First-principles data

Calculations on PdCuGa4 in I4/mcm with DFT (r2SCAN) yield an interband part of Im ε(ω) at a photon energy of 3 eV of 16 and an interband part of Im ε(ω) at a photon energy of 5 eV of 5.7.
With DFT (r2SCAN), we obtain for TiCu6Be6 in Immm an interband part of Im ε(ω) at a photon energy of 3 eV of 12 and an interband part of Im ε(ω) at a photon energy of 5 eV of 7.5.
With DFT (r2SCAN), we obtain for CaYAuZn in P4mm an interband part of Im ε(ω) at a photon energy of 3 eV of 8.2 and an interband part of Im ε(ω) at a photon energy of 5 eV of 5.0.
Calculations on BaIrAsF in P4/nmm with DFT (r2SCAN) yield an interband part of Im ε(ω) at a photon energy of 3 eV of 5.4 and an interband part of Im ε(ω) at a photon energy of 5 eV of 3.9.
Calculations on Sc4Pt3Zn in R-3m with DFT (r2SCAN) yield an interband part of Im ε(ω) at a photon energy of 3 eV of 5.5 and an interband part of Im ε(ω) at a photon energy of 5 eV of 14.
With r2SCAN+rVV10, we obtain for Cu2HgSnTe2S2 in C2 an interband part of Im ε(ω) at a photon energy of 3 eV of 7.1 and an interband part of Im ε(ω) at a photon energy of 5 eV of 8.8.
With DFT (r2SCAN), we obtain for AgGa2Al in P3m1 an interband part of Im ε(ω) at a photon energy of 3 eV of 10 and an interband part of Im ε(ω) at a photon energy of 5 eV of 1.8.
Calculations on Ba2Rh2Si in C2/c with DFT (r2SCAN) yield an interband part of Im ε(ω) at a photon energy of 3 eV of 12 and an interband part of Im ε(ω) at a photon energy of 5 eV of 4.6.
With DFT (r2SCAN), we obtain for CaIrPtGa2 in P4/nmm an interband part of Im ε(ω) at a photon energy of 3 eV of 10 and an interband part of Im ε(ω) at a photon energy of 5 eV of 5.3.
Calculations on NbNi9Sn2 in P4/mmm with DFT (r2SCAN) yield an interband part of Im ε(ω) at a photon energy of 3 eV of 16 and an interband part of Im ε(ω) at a photon energy of 5 eV of 7.4.
With DFT (r2SCAN), we obtain for La2MgPt6B in R-3m an interband part of Im ε(ω) at a photon energy of 0.5 eV of 25, an interband part of Im ε(ω) at a photon energy of 0.75 eV of 36, an interband part of Im ε(ω) at a photon energy of 1 eV of 30, an interband part of Im ε(ω) at a photon energy of 1.25 eV of 23, an interband part of Im ε(ω) at a photon energy of 1.5 eV of 21 and an interband part of Im ε(ω) at a photon energy of 2 eV of 21.
With DFT (r2SCAN), we obtain for Y3Co2Ni in P4/mmm an interband part of Im ε(ω) at a photon energy of 0.5 eV of 19, an interband part of Im ε(ω) at a photon energy of 0.75 eV of 16, an interband part of Im ε(ω) at a photon energy of 1 eV of 14, an interband part of Im ε(ω) at a photon energy of 1.25 eV of 19, an interband part of Im ε(ω) at a photon energy of 1.5 eV of 19 and an interband part of Im ε(ω) at a photon energy of 2 eV of 17.